First-principles data

formula; symmetry; functional; result
Ru2Co; P-6m2; DFT (r2SCAN); "unit cell volume 76.32 Å³; number of atoms in the cell 6; volume per atom 12.72 Å³"
Pb2SSe; R-3m; DFT (PBE); "cell volume (hexagonal axes) 342.4 Å³; number of formula units Z 3; volume per atom 28.54 Å³"
Al3Ag; Pm-3m; MACE-MPA-0 (machine-learned potential); cell volume (Z = 1) 66.74 Å³
Y2AgSi; Amm2; MS-PBEl; "unit cell volume (8 atoms) 191.9 Å³; volume per atom 23.98 Å³"
CaS3 (calcium trisulfide); Aea2; DFT (PBEsol); cell volume V (Z = 4) 340.4 Å³
Sr3ZnSb2O9; P-3m1; r2SCANh; "cell volume 190.7 Å³; number of formula units Z 1"
Ni3Ag3Sn2; Pm; DFT (PBEsol); conventional cell volume (Z = 1) 123.1 Å³
Na2AuGaF6; C2/m; PET-OMAD-S (machine-learned potential); "unit cell volume 290.5 Å³; number of formula units Z 2"